DFT results

r2SCAN predicts that the Sr-Ga-Sn compound Sr$_{2}$GaSn$_{3}$ (space group Pmm2, no. 25) has a permittivity at 633 nm (ε1) of 1.4 and a permittivity at 633 nm (ε2) of 16.

r2SCAN predicts that Ti (space group P6/mmm) has a permittivity at 633 nm (ε1) of 1.3 and a permittivity at 633 nm (ε2) of 30.

r2SCAN predicts that the Ca-Sc-Pt compound CaScPt$_{2}$ (space group P4/mmm, no. 123) has a permittivity at 633 nm (ε1) of -10 and a permittivity at 633 nm (ε2) of 9.2.

r2SCAN gives the Y-In compound Y$_{3}$In (space group I4/mmm, no. 139) a permittivity at 633 nm (ε1) of -6.7 and a permittivity at 633 nm (ε2) of 19.

r2SCAN predicts that the Sc-V-Ru compound ScVRu$_{2}$ (space group P4/mmm, no. 123) has a permittivity at 633 nm (ε1) of 16 and a permittivity at 633 nm (ε2) of 40.

r2SCAN predicts that ZrPd5As (space group P4/mmm) has a permittivity at 633 nm (ε1) of 7.6 and a permittivity at 633 nm (ε2) of 28.

r2SCAN gives the Y-Ni-Zn compound Y$_{4}$NiZn (space group F$\bar{4}$3m, no. 216) a permittivity at 633 nm (ε1) of 0.81 and a permittivity at 633 nm (ε2) of 22.

r2SCAN predicts that yttrium rhodium phosphide (Y$_{3}$Rh$_{7}$P$_{4}$) (space group C2/m, no. 12) has a permittivity at 633 nm (ε1) of 4.1 and a permittivity at 633 nm (ε2) of 21.

r2SCAN predicts that Zr6NbAu (space group I4/mmm) has a permittivity at 633 nm (ε1) of -8.0 and a permittivity at 633 nm (ε2) of 28.

r2SCAN predicts that the Mg-Ni-Ga compound Mg$_{3}$Ni$_{4}$Ga$_{2}$ (space group C2/m, no. 12) has a permittivity at 633 nm (ε1) of -7.2 and a permittivity at 633 nm (ε2) of 14.

r2SCAN gives the Ho-V-Sn compound HoV$_{6}$Sn$_{6}$ (space group P6/mmm, no. 191) a permittivity at 633 nm (ε1) of 2.7 and a permittivity at 633 nm (ε2) of 16.

r2SCAN gives Nb$_{2}$Ni$_{3}$Si Laves phase a permittivity at 633 nm (ε1) of -0.48 and a permittivity at 633 nm (ε2) of 27.

r2SCAN gives the Ti-V-W compound TiV$_{2}$W (space group F$\bar{4}$3m, no. 216) a permittivity at 633 nm (ε1) of 1.6 and a permittivity at 633 nm (ε2) of 23.

r2SCAN gives calcium lanthanum nitride (CaLa$_{4}$N$_{4}$) (space group I4/m, no. 87) a permittivity at 633 nm (ε1) of 5.2 and a permittivity at 633 nm (ε2) of 2.5.

r2SCAN predicts that the V-Co compound V$_{7}$Co (space group I4/mmm, no. 139) has a permittivity at 633 nm (ε1) of -8.0 and a permittivity at 633 nm (ε2) of 29.

r2SCAN predicts that strontium palladium arsenide (Sr$_{2}$Pd$_{3}$As$_{3}$) (space group Immm, no. 71) has a permittivity at 633 nm (ε1) of 0.77 and a permittivity at 633 nm (ε2) of 12.